DFT-PBEsol predicts that hexagonal La2O2S (external pressure of 4 GPa) has an absolute entropy at 298.15 K of 126.35 J/(mol K).
PET-OMAD-S (machine-learned potential) gives LuCuS2 in No. 156 an absolute entropy at 298.15 K of 137.76 J/(mol K).
PET-OMAD-S (machine-learned potential) gives NbC in No. 187 an absolute entropy at 298.15 K of 36.42 J/(mol K). When NbC (Fm-3m) is measured, the standard entropy is 34.98 J/(mol K) (single crystal, 298 K).
PET-OMAD-S (machine-learned potential) gives In2AlN3 in P-3m1 an absolute entropy at 298.15 K of 120.12 J/(mol K).
DFT-PBEsol predicts that Cd3SnTe4 in No. 123 has an absolute entropy at 298.15 K of 401.60 J/(mol K).
DFT-PBEsol gives SrZn2As2 in No. 164 an absolute entropy at 298.15 K of 187.40 J/(mol K).
PET-OMAD-S (machine-learned potential) gives B2NAs in P-4m2 an absolute entropy at 298.15 K of 47.48 J/(mol K).
PET-OMAD-S (machine-learned potential) gives KNbS2 in No. 194 an absolute entropy at 298.15 K of 107.52 J/(mol K).